First-principles data

RbNaPbO3 (C2/c); HSE06; theoretical min. direct gap: 2.66 eV; theoretical E_g^SOC: 2.68 eV; theoretical smallest same-k valence-to-conduction gap with SOC: 2.68 eV
HfTiN (P4/nmm), keeping the HfCrN lattice; BEEF-vdW; DOS within ~0.2 eV of E_F: 0.755 states/eV per atom
Ta2BeNb3 (R-3m); MACE-MPA-0 (machine-learned potential); lowest optical-branch frequency at the BZ center (negative for an imaginary mode): 73.40 cm-1
TaN(10-10) (P-6m2)/SrAl4O7(100) (C2/c) interface; r2SCAN+rVV10 (remark: this method failed a lab check: work of separation); work of interfacial separation: 0.77 J/m^2
Al3BP3As (Pmm2); PET-OMat-S (machine-learned potential); volume per atom: 18.9 A^3/atom
double perovskite Ba2YSbO6 (Fm-3m), Y on Ba's site; r2SCAN with HSE06 band edges (remark: further charges may be stable); (1-/1+) thermodynamic transition level above the valence band edge: 4.24 eV; (1-/1+) thermodynamic transition level below the conduction band edge: 1.48 eV; (3-/1-) thermodynamic transition level above the valence band edge: 4.58 eV; (3-/1-) thermodynamic transition level below the conduction band edge: 1.14 eV
TlMgSbI6 (P312); r2SCAN+rVV10; volume per atom: 41.3 A^3/atom
Mg4MoRh5 (P4/mmm); r2SCAN; single-crystal elastic constant C11: 213 GPa; single-crystal elastic constant C12: 97.4 GPa; single-crystal elastic constant C13: 127 GPa; single-crystal elastic constant C33: 189 GPa; single-crystal elastic constant C44: 97.3 GPa; single-crystal elastic constant C66: 88.4 GPa
LiTaO2 (P63/mmc); r2SCAN+U; ρ: 9.63 g/cm^3; energy above the lowest-energy combination of other phases: -28 meV atom⁻¹
Nb2MoO8 (Cmm2); PBEsol; lowest optical-branch frequency at the BZ center (negative for an imaginary mode): -280.8 cm-1; average ε_∞: 6.125; mean long-wavelength refractive index: 2.475
In5Ga4 (C2/m); r2SCAN; single-crystal elastic constant C11: 54.7 GPa; single-crystal elastic constant C12: 32.9 GPa; single-crystal elastic constant C13: 39.8 GPa; single-crystal elastic constant C22: 67.5 GPa; single-crystal elastic constant C23: 38.8 GPa; single-crystal elastic constant C33: 72.5 GPa
calcium chromate (I41/amd), N-for-O substitution; r2SCAN with HSE06 band edges; no. of unpaired e⁻ (charge +3): 0.00; no. of unpaired e⁻ (charge +2): 1; no. of unpaired e⁻ (charge +1): 0.00; no. of unpaired e⁻ (charge 0): 1; no. of unpaired e⁻ (charge -1): 0.00
Sr2InZrS5 (Cmc21); r2SCAN; average Bader charge of Sr: 1.54 e; average Bader charge of In: 1.32 e; average Bader charge of Zr: 1.94 e; average Bader charge of S: -1.27 e
TiCrIrGa (F-43m); r2SCAN with spin–orbit coupling; magnetic anisotropy energy density: 1.16 MJ/m³; MCA energy: 0.41 meV per magnetic atom
YCoB4 (I4/mmm); r2SCAN; electric field gradient V_zz at Co: -4.42 ×10²¹ V/m²; EFG asymmetry parameter η at the Co site: 0.57; magnitude of the Co quadrupole coupling constant: 44.9 MHz; highest-frequency Co NQR line: 9.30 MHz
KMgBiBr6 (P312), at 3 GPa; PBEsol; electron effective mass m*: 0.65 m0
Co4PdSi5 (P4/m); HSE06 (remark: doubtful); volume per atom: 11.2 A^3/atom
HfIn2 (P4/mmm); TM; DOS within ~0.2 eV of E_F: 0.683 states/eV per atom; average band velocity magnitude at E_F: 5.423 10⁵ m/s
methane (I-43m), P = 2 GPa; vdW-DF-C09; lowest optical-branch frequency at the BZ center (negative for an imaginary mode): 382.1 cm-1
BaHf2CuAs4 (Cmcm); r2SCAN; 5d-projected local density of states at the Fermi level per eV per barium atom: 0.14; 5d-projected local density of states at the Fermi level per eV per hafnium atom: 0.25; 3d-projected local density of states at the Fermi level per eV per copper atom: 0.26; 4s-projected local density of states at the Fermi level per eV per arsenic atom: 0.007; 4p-projected local density of states at the Fermi level per eV per arsenic atom: 0.36
RbAm(NH2)3 (C2/c); r2SCAN; per-atom electron population of the occupied N(2p) states: 4.3; centre of gravity of the occupied N 2p states with respect to the Fermi energy: -5.96 eV; per-atom electron population of the occupied H(1s) states: 0.4; centre of gravity of the occupied H 1s states with respect to the Fermi energy: -8.77 eV
Bi4Se3S3 (Pmc21); r2SCAN+rVV10 and r2SCAN; centre of the most intense infrared absorption band: 80 cm-1; intensity of the strongest IR band: 1781 km/mol; IR intensity summed over all modes: 7061 km/mol; largest ω_LO among the polar modes: 280 cm-1
FeRhCu2 (P4/mmm); TPSS; theoretical band gap: 0.00 eV
InAl4PAs4 (R3m), uniaxial [0001] strain of +1.5%; SevenNet-l3i5 (machine-learned potential); total energy per atom referenced to zero strain: 1.651 meV atom⁻¹; uniaxial stress (+ tensile, − compressive): 1.457 GPa
MgPdPt2 (P4/mmm); r2SCAN; Re(ε) at 633 nm: -9.2; Im(ε) at 633 nm: 19
orthorhombic calcium bismuth tantalate, conduction electrons; r2SCAN with spin–orbit coupling; maximum power factor per unit relaxation time (PF/τ) for Seebeck magnitudes ≥ 100 μV/K at 300 K: 4.8 ×10¹⁰ W/(m K² s)
digallium pentatelluride (I4/m), Te-site vacancy, under growth conditions most conducive to the defect, on the 2a site at (0, 0, 0); r2SCAN+rVV10 with HSE06 band edges; formation energy at the VBM for charge state -2: 2.53 eV
Sc3CrS6 (R-3); r2SCAN; NN Cr–S separation: 2.43 Å; NN Sc–S separation: 2.55 Å
RbAuZrTe3 (P21/m); HSE06; theoretical min. direct gap: 0.59 eV; theoretical E_g^SOC: 0.36 eV; theoretical smallest same-k valence-to-conduction gap with SOC: 0.49 eV
a-Al-Si-O-N (cation ratio Al:Si = 70:30, N/(N+O) = 0.39); r2SCAN+rVV10 (remark: a learned potential made the glass); mass density: 3.058 g/cm^3; Young's modulus of elasticity: 185.544 GPa; cation coordination number (mean): 4.282; bond length averaged over all bonds: 1.802 Å; per-atom formation energy: -2.345 eV/atom
Co2AlGa2 (P-3m1); PBEsol; volume per atom: 13.2 A^3/atom
PtGa3 (Cmcm); r2SCAN; unscreened Drude plasma frequency ħω_p: 5.35 eV; minimum unscreened plasma energy over polarizations: 4.70 eV; lowest plasmon energy: 15.96 eV; solar-weighted absorptance of an optically thick sample: 38 %; visible light transmittance of a 10 nm film: 14 %; width of the hyperbolic frequency range: 0.00 eV